Simulation summary

Nb3Cr2Mo4 (P-3m1) | hybrid DFT (HSE06) | cell volume V: 136.6 Å³ | number of atoms in the cell: 9
Li8Te3S (I4/mmm) | DFT (r2SCAN) | cell volume V: 505.4 Å³ | number of formula units Z: 2
BaAuGe3 (I4mm) | DFT (r2SCAN) | cell volume V: 227.4 Å³ | number of atoms in the cell: 10
Ti2CS (P6_3/mmc) | PET-MAD-S 1.6 (machine-learned potential) | cell volume V (8 atoms): 99.95 Å³
Zr2MnAl3 (P63/mmc) | DFT (r2SCAN) | cell volume V: 210.1 Å³ | number of formula units Z: 2 | volume per atom: 17.51 Å³
Mo2CH (R-3m) | DFT (r2SCAN) | cell volume V (hexagonal axes, Z = 3): 113.6 Å³ | volume per atom: 9.470 Å³
Nb6FeSb2 (P-62m) | PET-OMat-S (machine-learned potential) | cell volume V (9 atoms): 166.3 Å³
Mg2IrGa3 (R-3m) | DFT (r2SCAN) | cell volume V (hexagonal axes): 295.2 Å³ | number of atoms in the cell: 18
CsLi2I3 (P-4m2) | DFT (PBEsol) | cell volume V (6 atoms): 217.9 Å³
SnTa2CGe2 (I-4m2) | PET-OMat-S (machine-learned potential) | cell volume V (Z = 2): 262.7 Å³ | volume per atom: 21.89 Å³
V2O5 (Cmmm) | DFT (PBEsol) | cell volume V (Z = 2): 159.5 Å³ | volume per atom: 11.39 Å³
Ba2CuZn (P6_3/mmc) | DFT (PBEsol) | cell volume V: 282.3 Å³ | number of formula units Z: 2 | volume per atom: 35.29 Å³
TeO3 (R-3c) | r2SCAN+rVV10 | cell volume V (hexagonal axes): 272.4 Å³ | number of atoms in the cell: 24
FeHPO3 (Cmc2_1) | r2SCAN+U | cell volume V: 276.7 Å³ | number of atoms in the cell: 24
Nb5Al3 (I4/mcm) | r2SCAN+rVV10 | cell volume V (Z = 4): 547.2 Å³
Mn2Co3Si (Cmmm) | SevenNet-0 (machine-learned potential) | cell volume V: 275.2 Å³ | number of formula units Z: 4